Pd₃AuO₆ (Cmmm); DFT-r2SCAN; total spin moment per formula unit: 0.00 μB
americium oxychloride (P4/nmm); PBEsol+SOC; total spin moment per formula unit: 5.66 μB
Ru₂Co₃ (Immm); PBEsol+SOC (remark: another spin order may be lower); total spin moment per formula unit: 4.57 μB
TaPd3 (P63/mmc); DFT-r2SCAN; total spin moment per formula unit: 0.00 μB
Zn5SeS4 (P3m1); r2SCAN+rVV10; total spin moment per formula unit: 0.00 μB
UCo₂Si₂ (I4/mmm); DFT-r2SCAN; total spin moment per formula unit: 0.35 μB
K₂MgGeTe₄ (I-42m); DFT-HSE06; total spin moment per formula unit: 0.00 μB
gadolinium aluminum garnet (P-3m1); DFT-HSE06; total spin moment per formula unit: 0.00 μB
CaFe₅ (P6/mmm); DFT (LDA) (remark: another spin order may be lower); total spin moment per formula unit: 11.43 μB
SrNi₂AlO₆ (C2/m); DFT-r2SCAN (remark: the magnetic order is undecided); total spin moment per formula unit: 1.0 μB
Ni2P (P-62m); DFT-PBE; total spin moment per formula unit: 0.00 μB
Sr12Ni4O19 (Pmmm); DFT-r2SCAN; total spin moment per formula unit: 0.00 μB